DFT results

* UNa2F6 (space group P-3): harmonic phonons (r2SCAN+U, with PBEsol+U's Born charges) vibrational entropy at 298 K by r2SCAN+U 243.9 J/(mol K), harmonic heat capacity at 298 K by r2SCAN+U 198.9 J/(mol K), lowest phonon among the waves that double the cell (negative if imaginary) by r2SCAN+U 33 cm⁻¹, ratio of the lowest phonon gap's upper edge to its lower (1 if there is no gap) by r2SCAN+U 1.07, highest phonon at Γ without the LO shift by r2SCAN+U 498 cm⁻¹, most imaginary phonon (negative, or 0 if there is none) by r2SCAN+U 0 cm⁻¹
* β′-NiLiPO4: harmonic phonons (r2SCAN+U, with PBEsol+U's Born charges) vibrational entropy at 298 K by r2SCAN+U 103.6 J/(mol K), harmonic heat capacity at 298 K by r2SCAN+U 116.2 J/(mol K), lowest phonon among the waves that double the cell (negative if imaginary) by r2SCAN+U 102 cm⁻¹, ratio of the lowest phonon gap's upper edge to its lower (1 if there is no gap) by r2SCAN+U 1.05, highest phonon at Γ without the LO shift by r2SCAN+U 1146 cm⁻¹, most imaginary phonon (negative, or 0 if there is none) by r2SCAN+U 0 cm⁻¹